Calculated properties

| crystal | symmetry | case | functional | calculated band gap [eV] |
|---|---|---|---|---|
| Al4Ca2PdPt3 | P-4m2, No. 115 | - | r2SCAN | 0.00 |
| Pd2AuSn4 | R-3m | (0001) surface, 9.2 Å film | MS-PBEl | 0.00 |